DFT results

YCu$_{5}$Zn$_{7}$ [#44]
functional: r2SCAN
field gradient Vzz (Y): 3.87 ×10²¹ V/m²
field gradient's asymmetry (Y): 0.10

CoIrZnGa [#216]
functional: r2SCAN
interband ε2 (0.5 eV): 24
interband ε2 (0.75 eV): 34
interband ε2 (1 eV): 35
interband ε2 (1.25 eV): 38
interband ε2 (1.5 eV): 36
interband ε2 (2 eV): 19

La$_{3}$OsO$_{7}$ [#63]
functional: r2SCAN
mean on site force constant (La): 188 N/m
mean on site force constant (Os): 562 N/m
mean on site force constant (O): 160 N/m

CaBeB$_{2}$O$_{5}$ [#14]
functional: r2SCAN
energy above hull: 0.0 meV/atom
cohesive energy: 6.55 eV/atom
density: 3.06 g/cm³

Cd$_{2}$Al$_{2}$Se$_{3}$Te$_{2}$ [#164], +1.5% (0001) biaxial strain
functional: r²SCAN+D3(BJ)
energy relative to the unstrained cell: 3.580 meV/atom
mean in-plane stress, positive in tension: 1.479 GPa

(01$\bar{1}$2)-oriented PbGeO$_{3}$ surface [#148]
functional: r2SCAN
remark: perhaps lowered by a distortion
surface energy: 0.36 J/m2

Y$_{2}$AuIn$_{8}$ [#65], La$_\text{Y}$ defect, 1-in-6 replacement
functional: r2SCAN
substitution energy: -0.35 eV

Sr$_{6}$FeIr$_{2}$O$_{12}$ [#12]
functional: r²SCAN+U
sizes of spin moments (with spin-orbit coupling, Fe): 3.92 μB
sizes of spin moments (with spin-orbit coupling, Ir): 0.61 μB
net spin moment (with spin-orbit coupling): 7.56 μB per formula unit

Mo$_{3}$VS$_{2}$Se$_{6}$ [#6], -1.2% (001) biaxial strain
functional: r²SCAN+D3(BJ)
longest distance from V to its first shell of neighbours: 2.462 Å
strain normal to the (001) plane: 0.540 %

Ti$_{3}$NbN$_{4}$ [#221], N vacancy hopping, path: the easiest
functional: r²SCAN on a learned potential's paths
migration barrier: 2.89 eV

La$_{3}$ONS$_{2}$ [#12], C$_\text{N}$ defect, at the allowed chemical potentials that minimize its formation energy
functional: r²SCAN with HSE06 band edges
formation energy with Fermi level at valence band top (charge +1): 1.16 eV
formation energy with Fermi level at valence band top (charge 0): 2.29 eV
formation energy with Fermi level at valence band top (charge -1): 4.14 eV

NbVMo2 [Fm-3m]
functional: r2SCAN
states at the Fermi level: 0.60 per eV per atom

InAl$_{2}$Ga$_{3}$N$_{6}$ [#1]
functional: r2SCAN
hole mass (harmonic mean over directions): 0.543 m_e
highest zone-centre vibration of the computed cell: 742.2 cm⁻¹
energy of mixing from InGa5N6 and InAl5N6 in the P31m structure: -1.566 meV/atom

Mg$_{3}$In$_{13}$ [#123]
functional: r2SCAN
remark: metallic, and in good metals electrons carry most of the heat
bulk over shear modulus: 5.44
longitudinal sound speed: 2.90 km/s
transverse sound speed: 1.11 km/s
mean sound speed: 1.26 km/s
Debye temperature: 129 K
minimum lattice thermal conductivity: 0.34 W/(m K)

Al$_{2}$STe$_{2}$ [#44]
functional: PET-OMat-S (machine-learned potential)
lowest optical phonon at the zone centre (negative if imaginary): 73.14 cm⁻¹

Fr$_{2}$Li$_{3}$IBr$_{4}$ [#8]
functional: SOGGA
mean electron effective mass: 0.31 m_e

Ru$_{2}$GaGe [#123]
functional: r2SCAN
resistivity times mean free path along worst axis: 9.43 ×10⁻¹⁶ Ω m²

Ca$_{2}$La$_{2}$MgTi$_{3}$O$_{12}$ [#1]
functional: r²SCAN+rVV10
density: 5.12 g/cm³
energy above competing phases: 15 meV/atom
cohesive energy: 6.74 eV/atom

ZrWSe$_{3}$Te [#156], 4 GPa
functional: rVV10
computed band gap: 0.00 eV

Ag$_{2}$CuGeTe$_{4}$ [#82]
functional: r²SCAN+rVV10
elastic constant (C11): 64.0 GPa
elastic constant (C12): 49.3 GPa
elastic constant (C13): 47.5 GPa
elastic constant (C33): 59.5 GPa
elastic constant (C44): 16.3 GPa
elastic constant (C66): 20.0 GPa

Bi2Se3 [P-421c]
functional: r2SCAN
computed smallest direct gap: 1.078 eV
observed: Bi2Se3 (tetradymite, R-3m): band gap = 0.27 eV (298 K)

Ba$_{2}$Zn$_{3}$Ga$_{4}$Ge [#115]
functional: r2SCAN
unscreened plasma energy of free electrons: 4.19 eV
least unscreened plasma energy over polarisations: 2.35 eV
lowest plasmon: 11.42 eV
plasmonic quality −ε1/ε2 at 633 nm: 0.11
sunlight absorbed by an opaque piece: 38 %
daylight through a 10 nm film: 23 %

HfO2 [Pca21], La on Hf's site next to Ta on Hf's site
functional: HSE06
remark: some electrons of La_Hf–Ta_Hf(-6) may be the host's own; La_Hf–Ta_Hf(-6) may not be converged
net spin moment (charge -6): 0 μB

ErMnGe [#62]
functional: r2SCAN
remark: 4f levels left out
computed band gap: 0.00 eV

Ni2Te3Se [C2/m]
functional: r²SCAN+rVV10
elastic constant (C44): 47.1 GPa
elastic constant (C55): 30.6 GPa
elastic constant (C66): 16.0 GPa
elastic constant (C15): 18.9 GPa
elastic constant (C25): 3.0 GPa
elastic constant (C35): 28.0 GPa

HgBe$_{3}$Te$_{4}$ [#115], H$_\text{i}$ defect
functional: the study of a defect (r²SCAN+rVV10, against HSE06's band edges)
defect's formation energy in mid-gap, under the growth that favours it: 1.54 eV

Tl$_{3}$ScSb$_{2}$S$_{6}$ [#12]
functional: HSE06
computed band gap: 1.21 eV

VMoCr14 [Cmmm]
functional: r2SCAN
electrons per atom (filled shells, V 3d): 3.9
band centre from the Fermi level (filled shells, V 3d): -1.48 eV
electrons per atom (filled shells, Mo 4d): 5.3
band centre from the Fermi level (filled shells, Mo 4d): -2.58 eV
electrons per atom (filled shells, Cr 3d): 5.0
band centre from the Fermi level (filled shells, Cr 3d): -2.16 eV

(100)-oriented IrB$_{2}$H surface [#13]
functional: r2SCAN
work function: 5.05 eV

Cs2NaMnF6 [C2/m]
functional: HSE06
sizes of the largest moments within atomic spheres (Mn): 3.31 μB

RhZnCu$_{4}$ [#216], in the unit cell of RhAuCu$_{4}$
functional: PBEsol
phonon-limited resistivity at 300 K: 16.9 μΩ cm

In$_{2}$GaF$_{8}$ [#12]
functional: r2SCAN
elastic constant (C46): 8.1 GPa